Sr2MgSb2 (Cmc2_1) / DFT-r2SCAN / refractive index for light polarized along the a axis 2.928 / refractive index for light polarized along the b axis 2.861 / refractive index for light polarized along the c axis 2.875
AgMgF3 (Pnma) / DFT-r2SCAN / ΔE_hull 0.0 meV per atom / cohesion energy 4.22 eV per atom / mass density 5.28 g cm⁻³
CaSc2O4 (Fd-3m), Li on Ca's site / DD-RSH-CAM (remark: further charges may be stable) / (+/0) thermodynamic transition level below the conduction band edge 6.04 eV / (0/-) thermodynamic transition level above the valence band edge 2.11 eV / (0/-) thermodynamic transition level below the conduction band edge 5.28 eV
Cs2TaCl4F2 (C2/m) / r²SCAN+rVV10 / Néel point 8.2 K / molecular-field ordering temperature 15 K / Θ_CW -15 K / magnon bandwidth 7.9 meV / maximum magnon velocity 6.2 km/s / lowest magnon velocity 0.62 km/s